Formula & Symmetry & Theory & Occupied Te 5s band centre relative to E$_{F}$ [eV] & 5p orbital population per Te atom (occupied states) & Occupied Te 5p band centre relative to E$_{F}$ [eV] \\
\hline
silver bismuth telluride Ag$_{2}$BiTe$_{3}$ & #63 & r2SCAN+rVV10 & -11.11 & 4.5 & -2.70 \\